{"formula": "amorphous silicon boron aluminum oxynitride (B/(Si+B+Al) = 0.27, Al/(Si+B+Al) = 0.12, N/(N+O) = 0.29)", "xc": "r2SCAN+rVV10", "remark": "a learned potential made the glass", "ρ [g/cm^3]": 2.378, "modulus of elasticity in tension [GPa]": 97.175, "average cation coordination number": 3.739, "average bond length [Å]": 1.623, "formation energy per atom [eV per atom]": -2.257}
{"formula": "AgAuF6", "sg": "R-3", "case": "mobile electrons", "xc": "HSE06+SOC", "Seebeck coefficient at 900 K and a carrier concentration of 1e+18 cm⁻³ [μV/K]": -721, "Seebeck coefficient at 900 K and a carrier concentration of 1e+19 cm⁻³ [μV/K]": -592, "Seebeck coefficient at 900 K and a carrier concentration of 1e+20 cm⁻³ [μV/K]": -394, "Seebeck coefficient at 900 K and a carrier concentration of 1e+21 cm⁻³ [μV/K]": -199}